Compound & Symmetry & Theory & Result \\
\hline
TiMnP & P-62m, #189 & r²SCAN & energy above hull 34 meV/atom; cohesive energy 4.79 eV/atom; states at Fermi level 0.49 per eV per atom; unenhanced Sommerfeld coefficient 3.45 mJ/(mol K²); density 5.73 g/cm³ \\
TaAlB4 & P6/mmm, #191 & r²SCAN & energy above hull 46 meV/atom; cohesive energy 6.43 eV/atom; states at Fermi level 0.12 per eV per atom; unenhanced Sommerfeld coefficient 1.62 mJ/(mol K²); density 7.89 g/cm³; formation energy with spin-orbit coupling -0.381 eV/atom \\